{"compound": "chalcopyrite InAlAs2", "method": "r²SCAN", "hole Fröhlich coupling constant": 0.30, "electron polaron coupling constant α": 0.13}
{"compound": "Ga3AlO6", "space_group": "R-3", "method": "r²SCAN", "hole Fröhlich coupling constant": 3.8, "electron polaron coupling constant α": 1.3}